We ran r2SCAN+D3(BJ) on SnTeS4 in P-1, no. 2 (P-1-ordered, unlike-pair fraction 58%) and found that its energy relative to the C2/m ordering is -5.619 meV atom⁻¹.